DFT results

K₂Pd₂UTe₄ (space group C2/m)
functional: r2SCAN+rVV10
cell volume (Z = 2): 533.5 Å³

KLa₄Ti₁₂Bi₁₈ (space group Fmm2)
functional: r2SCAN+rVV10
volume of the conventional unit cell (140 atoms): 3700 Å³